Simulation summary

rhombohedral Cs₄UNp₃Se₈ (R3̄m) / r²SCAN+rVV10 / ΔE_f: -1.76 eV atom⁻¹
tetragonal FeCoNi₂ (I4/mmm) / DFT-r2SCAN / ΔE_f: -0.10 eV atom⁻¹
rhombohedral LaLuS₂ (R3̄m) / SevenNet-l3i5 (machine-learned potential) / ΔE_f: -2.05 eV atom⁻¹
monoclinic Pd₂Pt₃Cu (C2/c) / DFT-r2SCAN / ΔE_f: -0.08 eV atom⁻¹
triclinic Au₅Ge₃F (P1) / DFT-r2SCAN / ΔE_f: -0.32 eV atom⁻¹
Ti8Sn16O47S (Amm2) / DFT-HSE06 / ΔE_f: -2.10 eV atom⁻¹
orthorhombic Rb₃NbO₄ (Pnma) / DFT-HSE06 / ΔE_f: -2.21 eV atom⁻¹
monoclinic Ba₂CaNbS₆ (C2/m) / vdW-DF (remark: doubtful: it includes the strain energy of another functional's geometry) / ΔE_f: -1.91 eV atom⁻¹